DFT results

When Zr3TaAl2C2 (P3m1) is calculated with r2SCAN, the unit cell volume (8 atoms) is 131.9 Å³ and the volume per atom is 16.48 Å³.
We ran PBEsol on Ti4ZnGeC2 (P-6m2) and found that its unit cell volume is 105.8 Å³ and its number of formula units Z is 1.
We ran vdW-DF-cx on B2 SiRu and found that its cell volume V is 24.92 Å³ and its number of atoms in the cell is 2.
We ran r2SCAN+U on Cs8Cu6MnF30 (Fm-3m) and found that its cell volume V (Z = 4) is 6849 Å³.
When TiMo7 (P4/mmm) is calculated with PBEsol, the unit cell volume is 122.2 Å³, the number of atoms in the cell is 8 and the volume per atom is 15.28 Å³.
When Ruddlesden-Popper Ca3Ti2O7 is calculated with r2SCANh, the volume of the unit cell (Z = 4) is 567.4 Å³.
When Sc3ZnO (Cmcm) is calculated with r2SCAN, the cell volume V (Z = 4) is 332.2 Å³.
When Ba6ZrS8 (Fm-3m) is calculated with r2SCAN, the cell volume V (60 atoms) is 1991 Å³ and the volume per atom is 33.18 Å³.
When Sr2CdO3 (I4/mmm) is calculated with r2SCAN, the unit cell volume (Z = 2) is 191.0 Å³.
When TaZr2TiN2 (Amm2) is calculated with PET-OMat-S (machine-learned potential), the volume of the unit cell is 174.9 Å³ and the number of atoms in the cell is 12.
We ran BLYP on Pb2Nb2O3(SeO3)4 (C2/c) and found that its conventional cell volume is 1596 Å³ and its number of atoms in the cell is 92.
When Nb4N5 (I4/m) is calculated with r2SCAN+rVV10, the unit-cell volume (18 atoms) is 201.4 Å³ and the volume per atom is 11.19 Å³.
We ran SevenNet-l3i5 (machine-learned potential) on YInSe2 (R-3m) and found that its volume of the unit cell (hexagonal axes, Z = 3) is 357.4 Å³ and its volume per atom is 29.78 Å³.
When CuInSn2O6 (R3) is calculated with PBEsol, the unit-cell volume (hexagonal axes) is 370.5 Å³ and the number of formula units Z is 3.
When GeSi2N4 (P21/m) is calculated with PBE, the unit cell volume is 158.6 Å³ and the number of formula units Z is 2.
We ran r2SCAN on MgCuZn3 (Cm) and found that its unit cell volume is 876.6 Å³, its number of formula units Z is 12 and its volume per atom is 14.61 Å³.
We ran PBEsol on Ba2PrSbO6 (R-3) and found that its unit-cell volume (hexagonal axes, Z = 3) is 466.1 Å³.
We ran GFN1-xTB (tight binding) on AlB7N8 (Pmm2) (remark: doubtful: it relaxed to a cell whose proportions differ from the given one's by over 8%) and found that its conventional cell volume is 168.4 Å³ and its number of formula units Z is 1.
When Zn3HgSeTe3 (R3m) is calculated with PBEsol, the conventional cell volume (hexagonal axes) is 675.7 Å³ and the number of formula units Z is 3.
When BaSi4O9 (C2) is calculated with PBEsol, the unit cell volume (Z = 2) is 317.8 Å³.
When HfNbC (Cm) is calculated with PBEsol, the cell volume V (18 atoms) is 265.5 Å³.
When La2CoAlO6 (P4/mmm) is calculated with rev-vdW-DF2, the unit cell volume (Z = 1) is 109.1 Å³.
When Zr4GaSi (I422) is calculated with HSEsol+SOC, the unit cell volume (Z = 2) is 232.4 Å³.
We ran PBEsol on LaYIn2Sc4Te4 (I4mm) and found that its unit cell volume (Z = 2) is 625.9 Å³.
We ran HSE06 on CsKFe4O7 (P63mc) and found that its unit cell volume is 406.4 Å³, its number of formula units Z is 2 and its volume per atom is 15.63 Å³.
When monoclinic tungsten trioxide (P21/c) is calculated with PET-OMAD-S (machine-learned potential), the volume of the unit cell (32 atoms) is 440.2 Å³.
When Cs2NaInBr4 (P2/m) is calculated with HSE06, the conventional cell volume (Z = 1) is 323.5 Å³ and the volume per atom is 40.43 Å³.
We ran MACE-MPA-0 (machine-learned potential) on V10CrMo (C2/m) and found that its volume of the conventional unit cell is 320.5 Å³ and its number of atoms in the cell is 24.
When magnesium tantalate (MgTa2O6) (Pbcn) is calculated with HSE06, the conventional cell volume is 409.0 Å³ and the number of formula units Z is 4.
We ran r2SCAN on SrMg2H6 (P4/mmm) and found that its unit-cell volume (9 atoms) is 114.2 Å³.
When InAlGa2S6 (Cm) is calculated with HSE06, the conventional cell volume is 407.0 Å³ and the number of formula units Z is 2.
We ran r2SCAN on Li2Ni3F12 (P312) and found that its volume of the conventional unit cell is 165.9 Å³ and its number of formula units Z is 1.